Computed values

We ran HSE06 on stannite Ag2CoSnS4 (+1.6% (100) biaxial strain, out-of-plane dimension fixed) and found that its mean distance to the nearest neighbour is 2.436 Å, its shortest distance from S to its first shell of neighbours is 2.372 Å and its longest distance from S to its first shell of neighbours is 2.598 Å.

We ran HSE06 on tetragonal Mg5PdIn2 (space group I4/mmm) ((001) plane strained biaxially by +0.5%) (remark: doubtful) and found that its density of states within about 0.2 eV of the Fermi level is 0.356 states/eV per atom.

When monoclinic Na2Mn2SnS6 (space group C2/m) is calculated with r2SCAN, the energy above hull is 12 meV/atom, the cohesive energy is 3.66 eV/atom, the density is 3.32 g/cm³ and the formation energy with spin-orbit coupling is -0.966 eV/atom.

When the Vac_Mo-Cl_S complex in molybdenite (molybdenum(IV) sulfide) (space group P63/mmc) is calculated with HSE06 (remark: Cl_S–v_Mo(-3) may not be converged; v_Mo(-3) may not be converged), the binding energy (positive if they attract) (Cl_S(0) + v_Mo(-3) → Cl_S–v_Mo(-3)) is 2.14 eV.

When rhombohedral La3YTi4O14 (space group R-3m) is calculated with r2SCAN, the energy above hull is 50 meV/atom, the cohesive energy is 6.98 eV/atom and the density is 5.53 g/cm³.

We ran r²SCAN+U on monoclinic KCoFe(PO4)2 (space group P21/c) and found that its electron mass (at 2° from [10−1]) is 40 m_e.

We ran r2SCAN on monoclinic Sr3Mg7Ga4 (space group C2/m) and found that its width of hyperbolic range is 0.00 eV and its mean interband ε2 from 800 to 2500 nm is 42.

When a ZnO(10-10)/orthorhombic BiVO4(010) junction is calculated with r²SCAN+rVV10, the work of separation is 0.868 J/m², the shortest distance across is 2.06 Å and the interface dipole is -0.215 eV.